First-principles data

| Formula | Space group | Functional | Average interband contribution to Im(ε) in the 800–2500 nm range |
|---|---|---|---|
| NiAlTe | #160 | r2SCAN+rVV10 | 2.4 |